According to PBEsol+DMFT, HfPdZn$_2$ (P4/mmm) has an electronic specific heat coefficient of 5.208 mJ/(mol K²).
Experiment gives SiC (6H, P63mc) a linear thermal expansion coefficient of 4.3 10⁻⁶/K (in the basal plane). Experiment gives SiC (phase not stated) a Grüneisen parameter of 0.76 (high-temperature value, thermal expansion) and a heat capacity of 26.86 J/(mol K) (298 K). Experiment gives SiC (α, hexagonal, P63mc) a linear thermal expansion coefficient of 4.7 10⁻⁶/K (ceramic, 293 to 1273 K) and a linear thermal expansion coefficient of 4.8 10⁻⁶/K (single crystal, along c, 293 to 1073 K). At the DFT-r2SCAN level, wurtzite SiC (starting from the wurtzite structure) shows a wavenumber of the lowest-lying optical phonon at the Brillouin zone centre (negative if imaginary) of 271.3 cm⁻¹, a mean linear thermal expansivity at room temperature of 2.284 10⁻⁶/K, a basal-plane linear expansion coefficient α$_⊥$ at room temperature of 2.232 10⁻⁶/K, a c-axis coefficient of thermal expansion (CTE) at room temperature of 2.388 10⁻⁶/K, a mode-averaged Grüneisen parameter at room temperature of 0.729 and an isobaric heat capacity at room temperature of 26.68 J/(mol K).
According to DFT-r2SCAN, Mg$_4$Co$_7$P$_6$ (Im$\bar{3}$m) has an energy above hull (E$_{hull}$) of 69 meV per atom, an E$_{coh}$ per atom of 4.09 eV per atom, a density of states at the Fermi energy of 0.32 per eV per atom, a bare electronic specific heat coefficient γ of 13.1 mJ/(mol K²) and a crystallographic density D$_x$ of 5.64 g/cm3.
According to r2SCAN, quasi-harmonic to first order, at constant pressure, with the electrons' part, if any, Mo3Au2N2 (P63/mmc) has a C$_p$(300 K) from r2SCAN of 157.5 J/(mol K).
At the PBEsol+DMFT level, TiFe$_3$Ga$_2$ (P4/mmm) shows an electronic specific heat coefficient of 38.052 mJ/(mol K²).
According to DFT-r2SCAN, CeCdTl (P6$_3$/mmc) has an energy above hull (E$_{hull}$) of 45 meV per atom, an E$_{coh}$ per atom of 2.77 eV per atom, a density of states at the Fermi energy of 0.53 per eV per atom, a bare electronic specific heat coefficient γ of 3.75 mJ/(mol K²), a crystallographic density D$_x$ of 9.26 g/cm3 and a ΔE$_f$ with SOC of -0.430 eV per atom.
At the PBEsol+DMFT level, WRu (Pmma) shows an electronic specific heat coefficient of 4.598 mJ/(mol K²).
At the r2SCAN+rVV10 level, Y$_6$PtSb$_2$ (P$\bar{6}$2m) shows an energy above hull (E$_{hull}$) of 12 meV per atom, an E$_{coh}$ per atom of 5.19 eV per atom, a density of states at the Fermi energy of 0.58 per eV per atom, a bare electronic specific heat coefficient γ of 12.24 mJ/(mol K²), a crystallographic density D$_x$ of 6.58 g/cm3 and a ΔE$_f$ with SOC of -0.987 eV per atom.
According to r2SCAN+rVV10, BaLa5S6 (C2/m) has an energy above hull (E$_{hull}$) of 31 meV per atom, an E$_{coh}$ per atom of 5.92 eV per atom, a density of states at the Fermi energy of 0.48 per eV per atom, a bare electronic specific heat coefficient γ of 13.6 mJ/(mol K²) and a crystallographic density D$_x$ of 5.42 g/cm3.
Measurements on CaGaSi (phase not stated) find a Sommerfeld coefficient of 3.9 mJ/(mol K²). According to DFT-r2SCAN, CaGaSi (P$\bar{6}$m2) has an energy above hull (E$_{hull}$) of 3 meV per atom, an E$_{coh}$ per atom of 3.73 eV per atom, a density of states at the Fermi energy of 0.29 per eV per atom, a bare electronic specific heat coefficient γ of 2.04 mJ/(mol K²) and a crystallographic density D$_x$ of 3.57 g/cm3.
At the r2SCAN, harmonic, at constant volume level, HgZnSeS (R3m) (element: Hg) shows a molar heat capacity at constant volume at 298 K (harmonic, r²SCAN) of 94.0 J/(mol K).
According to DFT-r2SCAN, Sc$_3$Pd$_{12}$Ga (P4/mmm) has an energy above hull (E$_{hull}$) of 11 meV per atom, an E$_{coh}$ per atom of 4.77 eV per atom, a density of states at the Fermi energy of 0.66 per eV per atom, a bare electronic specific heat coefficient γ of 24.8 mJ/(mol K²) and a crystallographic density D$_x$ of 9.96 g/cm3.
According to r2SCAN+rVV10, AuIn$_2$Te (Pmn2$_1$) has an energy above hull (E$_{hull}$) of 107 meV per atom, an E$_{coh}$ per atom of 3.15 eV per atom, a density of states at the Fermi energy of 0.18 per eV per atom, a bare electronic specific heat coefficient γ of 1.68 mJ/(mol K²), a crystallographic density D$_x$ of 8.47 g/cm3 and a ΔE$_f$ with SOC of -0.243 eV per atom.
According to DFT-r2SCAN, MoCr$_2$Ga (Ama2) has an energy above hull (E$_{hull}$) of 133 meV per atom, an E$_{coh}$ per atom of 3.84 eV per atom, a density of states at the Fermi energy of 0.47 per eV per atom, a bare electronic specific heat coefficient γ of 4.40 mJ/(mol K²) and a crystallographic density D$_x$ of 8.15 g/cm3.
According to PBEsol+DMFT, Sc$_3$Pd$_2$ (100) (P4/mbm) (slab thickness = 7.3 Å) has an electronic specific heat coefficient of 20.085 mJ/(mol K²).
According to r2SCAN+U, SrFeIrO$_6$ (P312) has a constant-volume heat capacity (Cv, 50 K) of 32.4 J/(mol K), a constant-volume heat capacity (Cv, 100 K) of 76.5 J/(mol K), a constant-volume heat capacity (Cv, 200 K) of 138.6 J/(mol K), a constant-volume heat capacity (Cv, 298 K) of 172.8 J/(mol K), a constant-volume heat capacity (Cv, 600 K) of 208.8 J/(mol K) and a constant-volume heat capacity (Cv, 1000 K) of 218.7 J/(mol K).
According to PBEsol+DMFT, RhCo$_3$C (Pm$\bar{3}$m) has an electronic specific heat coefficient of 31.335 mJ/(mol K²).
At the DFT-r2SCAN level, HoOs$_2$ (P6$_3$/mmc) (remark: 4f levels left out) shows an energy above hull (E$_{hull}$) of 0.0 meV per atom, a density of states at the Fermi energy of 1.01 per eV per atom, a bare electronic specific heat coefficient γ of 7.14 mJ/(mol K²), a crystallographic density D$_x$ of 17.1 g/cm3 and a ΔE$_f$ with SOC of -0.434 eV per atom.
At the DFT-r2SCAN level, Sr$_4$Rh$_9$Ga$_5$ (R$\bar{3}$m) shows an energy above hull (E$_{hull}$) of 0.0 meV per atom, an E$_{coh}$ per atom of 4.54 eV per atom, a density of states at the Fermi energy of 0.50 per eV per atom, a bare electronic specific heat coefficient γ of 21.1 mJ/(mol K²) and a crystallographic density D$_x$ of 8.27 g/cm3.
At the DFT-r2SCAN level, SrCu$_2$SeS (Cmcm) shows an energy above hull (E$_{hull}$) of 71 meV per atom, an E$_{coh}$ per atom of 4.03 eV per atom, a density of states at the Fermi energy of 0.011 per eV per atom, a bare electronic specific heat coefficient γ of 0.15 mJ/(mol K²) and a crystallographic density D$_x$ of 5.58 g/cm3.
According to DFT-r2SCAN, LaTiGe$_3$ (P6$_3$/mmc) has an energy above hull (E$_{hull}$) of 0.0 meV per atom, an E$_{coh}$ per atom of 4.83 eV per atom, a density of states at the Fermi energy of 0.25 per eV per atom, a bare electronic specific heat coefficient γ of 2.95 mJ/(mol K²) and a crystallographic density D$_x$ of 6.58 g/cm3.
According to DFT-r2SCAN, Ti3InCN (P-3m1) has an energy above hull (E$_{hull}$) of 14 meV per atom, an E$_{coh}$ per atom of 5.97 eV per atom, a density of states at the Fermi energy of 0.43 per eV per atom, a bare electronic specific heat coefficient γ of 6.06 mJ/(mol K²) and a crystallographic density D$_x$ of 6.04 g/cm3.
At the PBEsol+DMFT level, Mo2SnC (P-6m2) (on the lattice of Mo2GaC) shows an electronic specific heat coefficient of 7.560 mJ/(mol K²).
At the DFT-r2SCAN level, Sc$_4$RuAl$_3$ (P4/mmm) shows a phonon entropy at 50 K of 12.8 J/(mol K), a phonon entropy at 100 K of 56.0 J/(mol K), a phonon entropy at 200 K of 148.0 J/(mol K), a phonon entropy at 298 K of 216.8 J/(mol K), a phonon entropy at 600 K of 349.6 J/(mol K) and a phonon entropy at 1000 K of 449.6 J/(mol K).
At the DFT-r2SCAN level, Tm$_2$Mn$_3$Si$_5$ (P4/mnc) shows an energy above hull (E$_{hull}$) of 0.0 meV per atom, a density of states at the Fermi energy of 0.42 per eV per atom, a bare electronic specific heat coefficient γ of 9.9 mJ/(mol K²), a crystallographic density D$_x$ of 7.09 g/cm3 and a net non-4f magnetic moment of 1.68 μB per formula unit.
According to r2SCAN+rVV10, Ba$_2$TeF$_2$ (I4/mmm) has a constant-volume heat capacity (Cv, 50 K) of 49.0 J/(mol K), a constant-volume heat capacity (Cv, 100 K) of 86.5 J/(mol K), a constant-volume heat capacity (Cv, 200 K) of 111.5 J/(mol K), a constant-volume heat capacity (Cv, 298 K) of 118.5 J/(mol K), a constant-volume heat capacity (Cv, 600 K) of 123.0 J/(mol K) and a constant-volume heat capacity (Cv, 1000 K) of 124.0 J/(mol K).
According to DFT-r2SCAN, Ca$_3$Ni$_4$As$_4$ (Pmmm) has an energy above hull (E$_{hull}$) of 34 meV per atom, an E$_{coh}$ per atom of 4.10 eV per atom, a density of states at the Fermi energy of 0.50 per eV per atom, a bare electronic specific heat coefficient γ of 12.9 mJ/(mol K²) and a crystallographic density D$_x$ of 5.61 g/cm3.
According to DFT-r2SCAN, YTaIr2Al (I-4m2) has an energy above hull (E$_{hull}$) of 38 meV per atom, an E$_{coh}$ per atom of 6.84 eV per atom, a density of states at the Fermi energy of 1.03 per eV per atom, a bare electronic specific heat coefficient γ of 12.10 mJ/(mol K²), a crystallographic density D$_x$ of 11.88 g/cm3 and a ΔE$_f$ with SOC of -0.867 eV per atom.
At the DFT-r2SCAN level, LaAu$_2$Ga$_3$ (C2/m) shows an energy above hull (E$_{hull}$) of 84 meV per atom, an E$_{coh}$ per atom of 3.80 eV per atom, a density of states at the Fermi energy of 0.44 per eV per atom, a bare electronic specific heat coefficient γ of 6.24 mJ/(mol K²), a crystallographic density D$_x$ of 9.90 g/cm3 and a ΔE$_f$ with SOC of -0.608 eV per atom.
According to DFT-PBEsol, La$_2$S$_2$Se (Immm) has a wavenumber of the lowest-lying optical phonon at the Brillouin zone centre (negative if imaginary) of 51.20 cm⁻¹, a mean high-frequency relative permittivity of 5.899, a mean linear thermal expansivity at room temperature of 4.857 10⁻⁶/K, a mode-averaged Grüneisen parameter at room temperature of 0.602, an isobaric heat capacity at room temperature of 118.60 J/(mol K) and an entropy at 298.15 K of 188.00 J/(mol K).
At the r2SCAN, harmonic, at constant volume level, BaPt$_3$Zn$_2$ (P6/mmm) shows a molar heat capacity at constant volume at 298 K (harmonic, r²SCAN) of 144.6 J/(mol K).
At the PBEsol+DMFT level, YFe$_4$Ge$_2$ (P4$_2$/mnm) shows an electronic specific heat coefficient of 64.869 mJ/(mol K²).